Simulation summary

With DFT-r2SCAN, we obtain for orthorhombic Fe2AgSbTe4 (Aem2) (ε_biax = +2.4% in the (001) plane) (remark: doubtful: it relaxed to a cell whose proportions differ from the given one's by over 8%) a DOS near EF (about ±0.4 eV) of 0.414 states/eV per atom, a spin polarization ratio near the Fermi energy of -3.00 %, a largest local spin magnetic moment μ_spin of 3.301 μB, an energy relative to the unstrained structure of 3.339 meV atom⁻¹ and an average in-plane stress (σxx + σyy)/2 (tensile > 0) of 0.642 GPa. Calculations on HfPd5Zn (P4/mmm) with DFT-PBEsol yield a DOS near EF (about ±0.4 eV) of 0.609 states/eV per atom. Calculations on tetragonal Co2CrTi (P4/mmm) with GAM (remark: doubtful) yield a DOS near EF (about ±0.4 eV) of 0.654 states/eV per atom, a spin polarization ratio near the Fermi energy of 44.77 % and a largest local spin magnetic moment μ_spin of 2.434 μB. Calculations on a neutral Sb vacancy (site 1 of 2) in Sb3Se4 (R-3m) (49-atom cell) with r2SCAN+D3(BJ) yield a DOS near EF (about ±0.4 eV) of 0.299 states/eV per atom. Calculations on the neutral V_Al defect (site 3 of 5) in tetragonal Al7AgLa2 (P-4m2) (40-atom simulation cell) with DFT-PBEsol yield a DOS near EF (about ±0.4 eV) of 0.333 states/eV per atom. Calculations on MnRuRhGa (R3m) (at 6 GPa) with DFT-r2SCAN yield a DOS near EF (about ±0.4 eV) of 0.496 states/eV per atom and a largest local spin magnetic moment μ_spin of 3.554 μB. With DFT-HSE06, we obtain for orthorhombic Ga3CdCa (F222) a DOS near EF (about ±0.4 eV) of 0.197 states/eV per atom. Calculations on Zr2VAl3 (R-3m) (spins alternating (0001) planes) with DFT-PBEsol yield a DOS near EF (about ±0.4 eV) of 0.781 states/eV per atom, a largest local spin magnetic moment μ_spin of 1.282 μB and an energy relative to the solution obtained from ferromagnetic initial spins of -46.94 meV per V atom.